Ga2Y4O9 [P21/c] by DFT-HSE06 → net moment 0.00 μB/formula unit
LaSnF7 [P21/c] by DFT-r2SCAN → net moment 0.00 μB/formula unit